DFT results

At the r2SCAN meta-GGA level, Ca2CuTeO6 (P2_1/c) shows a net magnetic moment μ of 0.0 μB per atom. At the r2SCAN meta-GGA level, vanadium tetraphosphide (VP4) (C2/c) shows a net magnetic moment μ of 0.1 μB per atom. According to r2SCAN meta-GGA, Ti3Co6Ni2Pt (C2/m) (remark: doubtful) has a net magnetic moment μ of 0.5 μB per atom. According to optB88-vdW, MgZn2-type ScOs2 has a net magnetic moment μ of 0.0 μB per atom. At the r2SCAN meta-GGA level, FeIr3Ga2 (P4/mmm) shows a net magnetic moment μ of 0.7 μB per atom. At the r2SCAN meta-GGA level, VNiSb (P4/nmm) shows a net magnetic moment μ of 0.0 μB per atom. According to r2SCAN meta-GGA, Ti2MnPt2CuGa2 (P-4m2) has a net magnetic moment μ of 0.0 μB per atom. At the r2SCAN+rVV10 level, CdGaSbSe (R3m) shows a net magnetic moment μ of 0.0 μB per atom. At the r2SCAN meta-GGA level, Pd2Al2O7 (C2/m) shows a net magnetic moment μ of 0.0 μB per atom. According to r2SCAN+rVV10, Zn3SnO5 (Pmc2_1) has a net magnetic moment μ of 0.0 μB per atom. At the r2SCAN+rVV10 level, Y2AgCuO4 (P-6m2) shows a net magnetic moment μ of 0.0 μB per atom. According to r2SCAN meta-GGA, Y7Cu2P3S5 (P3m1) has a net magnetic moment μ of 0.0 μB per atom. According to r2SCAN+U, BeVO2 (P3m1) has a net magnetic moment μ of 0.0 μB per atom. According to r2SCAN meta-GGA, Li3Pt2In3 (P-4m2) has a net magnetic moment μ of 0.0 μB per atom. According to r2SCAN+rVV10, Na4CeY3Se8 (R-3m) has a net magnetic moment μ of 0.0 μB per atom. According to DFT (PBEsol), K2VCl3F (Immm) (spins alternating (110) planes) has a net magnetic moment μ of 0.0 μB per atom. According to r2SCAN+rVV10, LiHg2InS4 (I-42m) has a net magnetic moment μ of 0.0 μB per atom. According to r2SCAN+rVV10, PtSbSiS4Br3 (P-1) has a net magnetic moment μ of 0.0 μB per atom. According to r2SCAN meta-GGA, Ba2Ir2S5 (R-3m) has a net magnetic moment μ of 0.0 μB per atom. According to r2SCAN+U, Fe2PaHfO8 (I-4m2) has a net magnetic moment μ of 0.8 μB per atom. At the r2SCAN+rVV10 level, KAg2ReBr8 (P-1) shows a net magnetic moment μ of 0.0 μB per atom. At the r2SCAN meta-GGA level, B-tantalum pentoxide shows a net magnetic moment μ of 0.0 μB per atom. According to r2SCAN+rVV10, CsCe2CuS4 (Cmcm) has a net magnetic moment μ of 0.1 μB per atom. According to HSE03, manganese mononitride (MnN) (I4/mmm) has a net magnetic moment μ of 0.0 μB per atom.